Calculated properties

compound & space group & functional & remark & result \\
\hline
BaIn$_2$Ga$_2$ & I4/mmm & DFT (r2SCAN) & - & unit cell volume (10 atoms) 259.5 Å³; volume per atom 25.95 Å³ \\
Al$_3$As$_2$Sb & P3m1 & DFT-PBEsol & - & unit cell volume 151.1 Å³; number of atoms in the cell 6 \\
Au$_2$ZnSiS$_4$ & Pmn2$_1$ & PET-OMat-S+D3(BJ) (machine-learned potential) & - & unit cell volume 322.6 Å³; number of atoms in the cell 16 \\
Ga5AsSb4 & I-4m2 & PET-MAD-S 1.6 (machine-learned potential) & - & unit cell volume (20 atoms) 552.7 Å³; volume per atom 27.63 Å³ \\
IrRh$_2$Co$_4$ & Imm2 & MACE-MPA-0 (machine-learned potential) & - & unit cell volume 177.1 Å³; number of formula units Z 2 \\
SrAg$_2$O$_2$ & I4$_1$/amd & DFT (r2SCAN) & - & unit cell volume 333.6 Å³; number of formula units Z 4 \\
Fe$_3$GeS$_4$O & P$\bar{6}$m2 & PET-OMat-S (machine-learned potential) & - & unit cell volume (Z = 1) 167.8 Å³ \\
CO$_2$ & Pnma & MACE-MPA-0+D3(BJ) (machine-learned potential) & doubtful: it relaxed to a cell whose proportions differ from the given one's by over 8% & unit cell volume 215.8 Å³; number of atoms in the cell 12 \\
β-CuBr & - & DFT (LDA) & - & unit cell volume 83.18 Å³; number of atoms in the cell 4; volume per atom 20.80 Å³ \\
CaNi$_3$Si$_2$ & P6/mmm & BLYP & - & unit cell volume 88.89 Å³; number of atoms in the cell 6; volume per atom 14.82 Å³ \\
YRuOsSb & P4/nmm & r2SCAN+rVV10 & - & unit cell volume 140.2 Å³; number of atoms in the cell 8 \\
Li$_8$HfO$_6$ & R$\bar{3}$ & DFT-PBEsol & - & unit cell volume (hexagonal axes, 45 atoms) 393.2 Å³ \\
SrPbS2 & R-3m & vdW-DF-cx & - & unit cell volume (hexagonal axes, Z = 3) 318.6 Å³; volume per atom 26.55 Å³ \\
ZrSn2F8 & P-1 & r2SCAN+rVV10 & - & unit cell volume 171.6 Å³; number of formula units Z 1 \\
PbS & P6$_3$/mmc & DFT (r2SCAN) & - & unit cell volume 129.7 Å³; number of formula units Z 2 \\
MnCoSe$_2$ & P$\bar{4}$m2 & r2SCAN+rVV10 & doubtful: it relaxed to a cell whose proportions differ from the given one's by over 8% & unit cell volume (4 atoms) 88.70 Å³; volume per atom 22.17 Å³ \\
YIn2S3 & P-3m1 & PET-OMat-S (machine-learned potential) & - & unit cell volume 151.1 Å³; number of atoms in the cell 6 \\
Pt$_7$Au & Fm$\bar{3}$m & DFT (r2SCAN) & - & unit cell volume (Z = 4) 496.9 Å³ \\
InZrSbO$_6$ & P2$_1$ & r2SCAN+rVV10 & - & unit cell volume 213.7 Å³; number of formula units Z 2 \\
WMn & Pm$\bar{3}$m & DFT-PBEsol & not the ground state & unit cell volume (Z = 1) 26.18 Å³ \\
LaBi2Te2I5 & Pm & HSE06+D3 & - & unit cell volume (20 atoms) 757.8 Å³ \\
La8N4S3Se3 & Pm & DFT-PBEsol & - & unit cell volume 438.8 Å³; number of formula units Z 1 \\
AgBiS$_2$ & P$\bar{4}$m2 & DFT (r2SCAN) & - & unit cell volume (Z = 1) 112.0 Å³ \\
Ag$_3$CuI$_4$ & P$\bar{4}$3m & r2SCAN+rVV10 & - & unit cell volume (Z = 1) 259.5 Å³ \\
Rb$_2$PoI$_6$ & I4/m & DFT-PBEsol & - & unit cell volume (18 atoms) 774.4 Å³ \\
RaSrSeTe & R3m & DFT-PBEsol & - & unit cell volume (hexagonal axes, 12 atoms) 446.6 Å³; volume per atom 37.22 Å³ \\
BaB$_2$O$_4$ & R$\bar{3}$ & r2SCAN+rVV10 & - & unit cell volume (hexagonal axes, Z = 9) 877.6 Å³; volume per atom 13.93 Å³ \\
Cr$_3$W$_3$Os$_2$S$_8$ & P1 & HISS & doubtful: the cell isn't fully relaxed & unit cell volume 243.5 Å³; number of atoms in the cell 16 \\
RbCaN & P4/nmm & r2SCAN+rVV10 & - & unit cell volume 129.6 Å³; number of formula units Z 2; volume per atom 21.60 Å³ \\
Sr$_{10}$Ni$_5$O$_{19}$ & Immm & DFT (r2SCAN) & - & unit cell volume (Z = 2) 886.0 Å³ \\
InAlN2 & P3m1 & DFT (r2SCAN) & - & unit cell volume 51.74 Å³; number of formula units Z 1; volume per atom 12.94 Å³ \\
BaY$_6$Mg$_2$O$_{12}$ & P$\bar{6}$ & DFT (r2SCAN) & - & unit cell volume (21 atoms) 292.3 Å³ \\